Task: estimate the r²SCAN+rVV10 shifted to the HSE06 gap result for Rb4ScSbCl12 [P4/mmm].
Answer: refractive index at 589 nm (E ⊥ c) 1.85 and refractive index along the c axis at 589 nm 1.88

Task: estimate the r²SCAN+rVV10 shifted to the HSE06 gap result for Y2SnSe4 [C2/m].
Answer: refractive index at 589 nm at 31° to the c axis 3.33, refractive index along the b axis at 589 nm 3.43 and principal refractive index at 589 nm (56° from a) 3.50

Task: estimate the r²SCAN shifted to the HSE06 gap result for Na4TlIn3O8 [R-3m].
Answer: refractive index at 589 nm (E ⊥ c) 2.02 and refractive index along the c axis at 589 nm 1.92

Q: What does r²SCAN shifted to the HSE06 gap give for Na2AcIrH8 [P-3m1]?
A: The refractive index at 589 nm (E ⊥ c) is 2.12 and the refractive index along the c axis at 589 nm is 2.20.

Q: What does r²SCAN shifted to the HSE06 gap give for Ca2Y3NpN6 [C2/m]?
A: The refractive index at 589 nm at 24° to the c axis is 2.86, the principal refractive index at 589 nm (43° from a) is 3.15 and the refractive index along the b axis at 589 nm is 3.19.

Q: What does r²SCAN+rVV10 shifted to the HSE06 gap give for C11H18BNO5 [P21]?
A: The refractive index at 589 nm at 38° to the c axis is 1.58, the refractive index along the b axis at 589 nm is 1.71 and the principal refractive index at 589 nm (52° from a) is 1.76.

Task: estimate the r²SCAN+rVV10 shifted to the HSE06 gap result for Rb2CdSbH [P2_1/m].
Answer: principal refractive index at 589 nm (29° from a) 2.62, refractive index at 589 nm at 11° to the c axis 2.78 and refractive index along the b axis at 589 nm 3.88

Task: estimate the r²SCAN shifted to the HSE06 gap result for Sr14Nb6O29 [P1].
Answer: refractive index at 589 nm at 61° to the c axis 1.95, refractive index for 589 nm light polarised at an angle of 30° to the b-axis 1.96 and refractive index at 589 nm at 29° to the c axis 1.97

Task: estimate the r²SCAN+U shifted to the HSE06 gap result for LaMn2AmO6 [Pmc2_1].
Answer: RI at 589 nm (along a) 2.54, refractive index along the b axis at 589 nm 3.13 and refractive index along the c axis at 589 nm 2.97

Task: estimate the r²SCAN+rVV10 shifted to the HSE06 gap result for C10H4Cl2N4S4 [P2_1/c].
Answer: n(589 nm) for E ⊥ bc 1.76, refractive index along the c axis at 589 nm 2.57 and refractive index along the b axis at 589 nm 6.06

Task: estimate the r²SCAN+rVV10 shifted to the HSE06 gap result for C13H18BrNO2S [P-1].
Answer: refractive index for 589 nm light polarised at an angle of 32° to the b-axis 1.62, principal refractive index at 589 nm (24° from a) 1.78 and refractive index at 589 nm at 13° to the c axis 1.81

Q: What does r²SCAN+rVV10 shifted to the HSE06 gap give for CsKSn2O3 [R-3m]?
A: The refractive index at 589 nm (E ⊥ c) is 2.38 and the refractive index along the c axis at 589 nm is 2.19.

Q: What does r²SCAN shifted to the HSE06 gap give for Ba3GeO5 [R3m]?
A: The refractive index at 589 nm (E ⊥ c) is 1.85 and the refractive index along the c axis at 589 nm is 1.84.
In the lab, Ba3GeO5 (tetragonal) shows a refractive index of 1.91 (at 589 nm, greatest principal value).

Task: estimate the r²SCAN+rVV10 shifted to the HSE06 gap result for Mg5Te4S [P3m1].
Answer: refractive index at 589 nm (E ⊥ c) 2.34 and refractive index along the c axis at 589 nm 2.38

Q: What does r²SCAN shifted to the HSE06 gap give for Rb(NH3)2F [C2/c]?
A: The principal refractive index at 589 nm (21° from a) is 1.49, the refractive index at 589 nm at 11° to the c axis is 1.50 and the refractive index along the b axis at 589 nm is 1.51.

Q: What does r²SCAN shifted to the HSE06 gap give for SrSnSiO5 [C2/c]?
A: The principal refractive index at 589 nm (10° from a) is 1.75, the refractive index at 589 nm at 13° to the c axis is 1.76 and the refractive index along the b axis at 589 nm is 1.79.

Q: What does r²SCAN+rVV10 shifted to the HSE06 gap give for C16H9NO2S [P-1]?
A: The principal refractive index at 589 nm (40° from a) is 1.54, the refractive index at 589 nm at 54° to the c axis is 2.15 and the refractive index at 589 nm at 37° to the c axis is 2.49.

Task: estimate the r²SCAN shifted to the HSE06 gap result for Cs3TeF8 [I-42m].
Answer: refractive index at 589 nm (E ⊥ c) 1.50 and refractive index along the c axis at 589 nm 1.44

Q: What does r²SCAN shifted to the HSE06 gap give for K2Cu3As4O12 [C2/m]?
A: The refractive index at 589 nm at 20° to the c axis is 1.76, the principal refractive index at 589 nm (41° from a) is 1.89 and the refractive index along the b axis at 589 nm is 1.97.

Q: What does r²SCAN shifted to the HSE06 gap give for RbCoZnH6 [P312]?
A: The refractive index at 589 nm (E ⊥ c) is 1.97 and the refractive index along the c axis at 589 nm is 1.79.

Q: What does r²SCAN+rVV10 shifted to the HSE06 gap give for MgScInBr6 [P312]?
A: The refractive index at 589 nm (E ⊥ c) is 2.07 and the refractive index along the c axis at 589 nm is 2.10.

Q: What does r²SCAN+rVV10 shifted to the HSE06 gap give for Cs2VTeSe2 [C2/m]?
A: The refractive index along the b axis at 589 nm is 2.12, the principal refractive index at 589 nm (9° from a) is 2.45 and the refractive index (589 nm, nearly ⊥ ab plane) is 2.76.

Task: estimate the r²SCAN shifted to the HSE06 gap result for SrRu2O6 [P6_3/mcm].
Answer: refractive index at 589 nm (E ⊥ c) 3.08 and refractive index along the c axis at 589 nm 2.41

Task: estimate the r²SCAN shifted to the HSE06 gap result for LiCd4Ge5O14(OH) [P-1].
Answer: principal refractive index at 589 nm (28° from a) 1.82, refractive index at 589 nm at 18° to the c axis 1.82 and refractive index for 589 nm light polarised at an angle of 38° to the b-axis 1.85